Computed values

ordered ReSe0.5S1.5 [P-1, triclinic] was studied in r2SCAN+rVV10, where its cell volume (12 atoms) equals 229.4 Å³.

SrCaZnTeO6 [Cm] was studied in HSE06, where its cell volume (20 atoms) equals 244.9 Å³.

Within PBE, Fe3Cu3Sn2 [P-6m2] is found to have a volume of the unit cell (Z = 1) of 114.4 Å³.

Within PW91, GeBi2Se2Te2 [R3m, rhombohedral] is found to have a unit-cell volume (hexagonal axes) of 634.9 Å³ and a number of formula units Z of 3.

Within LDA, NiAs-type BaO [P63/mmc, hexagonal] is found to have a cell volume (Z = 2) of 78.29 Å³ and a volume per atom of 19.57 Å³.

Within AM05, MgZn5 [P-62m] is found to have a unit-cell volume (6 atoms) of 91.99 Å³.

Within r2SCAN+rVV10, K8As2Te [Immm] is found to have a cell volume (Z = 2) of 774.2 Å³.

Within r2SCAN, ordered In1.5Al0.5O3 [R3, rhombohedral] is found to have a volume of the unit cell (hexagonal axes, 30 atoms) of 345.9 Å³.

HfWO4 [Pc, monoclinic] was studied in PET-MAD-S 1.6 (machine-learned potential), where its unit-cell volume equals 131.3 Å³, its number of atoms in the cell equals 12 and its volume per atom equals 10.94 Å³.

Li2PbSn2 [P4/mmm, tetragonal] was studied in r2SCAN, where its conventional cell volume equals 114.5 Å³ and its number of formula units Z equals 1.

ZrSiS [P4/nmm, tetragonal] was studied in SCAN+rVV10, where its unit cell volume (6 atoms) equals 101.8 Å³.

K3Sm2ErS6 [C2/m, monoclinic] was studied in r2SCAN+rVV10, where its conventional cell volume equals 625.0 Å³ and its number of atoms in the cell equals 24.

Hf2Rh2In [P4/mbm, tetragonal] was studied in r2SCAN, where its cell volume V equals 183.5 Å³ and its number of formula units Z equals 2.

bcc Li was studied in LDA, where its unit-cell volume equals 37.03 Å³ and its number of atoms in the cell equals 2.

CoSi2 [P6/mmm, hexagonal] was studied in PET-OMat-S (machine-learned potential), where its cell volume (Z = 1) equals 38.36 Å³.

LuWN2 [P-1] was studied in r2SCAN+rVV10, where its unit cell volume (Z = 4) equals 180.0 Å³.

CrMoPt2Ni12 [Cmmm, orthorhombic] was studied in SevenNet-l3i5 (machine-learned potential), where its volume of the conventional unit cell equals 374.9 Å³ and its number of atoms in the cell equals 32.

MoZn7 [Fm-3m, cubic] was studied in PBEsol, where its conventional cell volume equals 449.1 Å³ and its number of formula units Z equals 4.

Y6Ga2O [Fm-3m, cubic] was studied in SevenNet-l3i5 (machine-learned potential), where its conventional cell volume equals 843.6 Å³ and its number of atoms in the cell equals 36.

Within rev-vdW-DF2, In2CuSn [Pm, monoclinic] is found to have a cell volume V (Z = 1) of 93.56 Å³.

Within r2SCAN, Ba2Zn2In [Cmmm] is found to have a cell volume (10 atoms) of 325.5 Å³.

Within r2SCAN+rVV10, K4CuO2I2 [Fmmm, orthorhombic] is found to have a unit cell volume of 2067 Å³ and a number of formula units Z of 8.

Ru6CoSi7 [P4/mmm, tetragonal] was studied in BEEF-vdW, where its volume of the conventional unit cell (Z = 1) equals 173.9 Å³.

Within r2SCAN, VNiB3 [Cmcm] is found to have a unit-cell volume (Z = 4) of 156.6 Å³ and a volume per atom of 7.830 Å³.